Simulation summary

Task: estimate the HSE06 result for a random mixed crystal of GeTe1−xSex (x = 0.067) [#160].
Answer: gaps to the conduction edge at other points (near k = (0.37, 0, 0.44)) 0.98 eV and gaps to the conduction edge at other points (zone-boundary point k = (0, 0, 1.5)) 1.11 eV

Q: What does HSE06 give for a random alloy of Bi1.467As0.533Te3 [R-3m]?
A: The gaps to the conduction edge at other points (near k = (0, 0.13, 1.23)) is 1.03 eV, the gaps to the conduction edge at other points (zone-boundary point k = (0.5, 0, 0.5)) is 1.09 eV and the gaps to the conduction edge at other points (near k = (0.13, 0.13, 0)) is 1.19 eV.